First-principles data

Task: estimate the r2SCAN+U result for CsTlV2F6 (space group P-6m2, no. 187).
Answer: computed band-gap energy 2.17 eV

Task: estimate the PBE+D4 result for rocksalt CaS (space group Fm-3m, no. 225).
Answer: computed band-gap energy 2.32 eV
Measurements on it find a band gap of 4.4 eV (indirect).

Task: estimate the HSE06 result for WSI4 (space group I4).
Answer: computed band-gap energy 1.23 eV

Task: estimate the HSE06 result for LiBaSb (space group P6_3/mmc, no. 194).
Answer: computed band-gap energy 1.26 eV

Q: What does PW91 give for NiSi (space group Pmmn, no. 59) (at 8 GPa)?
A: The computed band-gap energy is 0.00 eV.
Experiment gives NiSi (Pnma) at ambient pressure a band gap of 0 eV (metallic, no gap).

Task: estimate the r2SCAN+rVV10 result for Sr2H2IBr (space group P4mm).
Answer: computed band-gap energy 3.96 eV

Q: What does r²SCAN give for Cs9Mo6Re5O40 (space group P1, no. 1)?
A: The computed band-gap energy is 3.85 eV.

Task: estimate the HSE06 result for Sr3BeO4 (space group P-43m, no. 215).
Answer: computed band-gap energy 1.98 eV